We ran DFT-r2SCAN on Pd4P (palladium phosphide) [Pm] and found that its volume per atom is 14.8 Å³/atom.
We ran DFT-HSE06 on C12H20Cl2ORuS [P-1] and found that its calculated direct gap E_g^dir is 3.65 eV and its bandgap calculated with spin–orbit coupling (SOC) is 3.61 eV.
When Tb3CuSiS7 [P63] is calculated with DFT-r2SCAN, the frequency of the highest polar LO mode is 574 cm^-1.
We ran DFT-PBEsol on TaNiCuAl [F-43m] and found that its density of states N(E) averaged over approximately E_F ± 0.2 eV is 0.473 states/eV per atom, its mean magnitude of the group velocity on the Fermi surface is 4.457 10⁵ m/s, its Hill-averaged shear modulus G_H is 58.81 GPa, its modulus of elasticity (Hill average) is 160.2 GPa, its elastic tensor component C11 is 232.9 GPa and its elastic tensor component C12 is 174.3 GPa.
We ran DFT-r2SCAN on HgBiOSe [C2] and found that its min. optical phonon freq. at Γ (imag. as negative) is 15.89 cm^-1, its average electronic part of the relative permittivity is 9.869 and its long-wavelength refractive index n_∞ averaged over polarisation directions is 3.142.
We ran DFT-r2SCAN on Os2GaAl3 [Amm2] and found that its shear modulus is 152 GPa and its elastic modulus (E) is 366 GPa.
When the F-43m ZnTe(110)/I-42m Cu2ZnGeSe4(101) heterojunction is calculated with r2SCAN+rVV10 with HSE06 band edges, the VBO (ZnTe − Cu2ZnGeSe4) is 0.04 eV and the CBO (ZnTe − Cu2ZnGeSe4) is 1.28 eV.
When a (01-12)-oriented surface of CsCd2InTe4 (cesium cadmium indium telluride) [P3121] is calculated with DFT-r2SCAN, the surface energy γ is 0.21 J/m2.
When BaSrSn2 [Cmcm] is calculated with DFT-r2SCAN, the nearest-neighbour Sn–Sn distance is 2.94 angstrom, the nearest-neighbour Sr–Sn distance is 3.51 angstrom and the nearest-neighbour Ba–Sn distance is 3.61 angstrom.
We ran r2SCAN shifted to the HSE06 gap on Na3Ca2AuO6 (sodium calcium gold oxide) [C2/m] and found that its n (λ = 589 nm, E nearly ⊥ ab) is 2.10, its refractive index for 589 nm light polarised at an angle of 9° to the a-axis is 2.19 and its refractive index at 589 nm for light polarized along b is 2.20.
When a calcium self-interstitial (Ca_i) in CaMg2As2 (calcium magnesium arsenide) [P-3m1] (at the allowed chemical potentials that minimize its formation energy) is calculated with r2SCAN with HSE06 band edges (remark: further charges may be stable), the defect formation energy at the valence band maximum (q = +2) is -0.47 eV, the defect formation energy at the valence band maximum (q = +1) is 1.33 eV and the defect formation energy at the valence band maximum (q = 0) is 3.21 eV.
We ran DFT-r2SCAN on intermetallic Hf3In [Pm-3m] and found that its shear modulus is 67 GPa and its elastic modulus (E) is 167 GPa.
We ran r2SCAN shifted to the HSE06 gap on strontium titanate (SrTiO3) [Imma] and found that its long-wavelength limit of the optical refractive index n_∞ is 2.23, its high-frequency dielectric constant ε_∞ is 4.97, its 589 nm refractive index is 2.32, its Δn (long-wavelength limit) is 0.003, its optical anisotropy Δn (589 nm) is 0.003 and its Abbe number V_d is 18. As measured, SrTiO3 (Pm-3m) has an electronic permittivity of 6.1 (from refractive index squared). As measured, SrTiO3 (cubic, Pm-3m) has a refractive index of 2.4082 (at 589 nm). As measured, SrTiO3 (phase not stated) has a size of the birefringence of 0.0024 (single crystal, fully 18O-substituted, approximate low-temperature maximum, under 1.40 kV/cm along [110], rotating analyzer).
We ran DFT-PBEsol on L12 Pt3Zr [Pm-3m] and found that its bulk modulus B_0 is 251 GPa.
When the 121Sb Mössbauer spectrum of Ti8Sn2Sb (titanium tin antimonide) [C2/m] is calculated with DFT-r2SCAN, the Sb Mössbauer isomer shift with respect to InSb is 2.10 mm/s, the Sb Mössbauer quadrupole coupling constant e²qQ is -2.94 mm/s, the principal EFG component V_zz at the Sb site is 6.71 ×10²¹ V/m² and the η of the EFG at Sb is 0.76.
We ran DFT-r2SCAN on Al3Co3Ru3ZrHf2 [Imm2] and found that its Hill-averaged shear modulus G_H is 115.4 GPa, its modulus of elasticity (Hill average) is 290.2 GPa, its energy of mixing ΔE_mix (reference states: HfRuCoAl and ZrRuCoAl, both in space group F-43m) is 0.286 meV/atom, its Poisson's ratio (Hill) is 0.258, its longitudinal wave speed c_L in a polycrystal is 6.029 km/s and its v_t (polycrystal) is 3.444 km/s.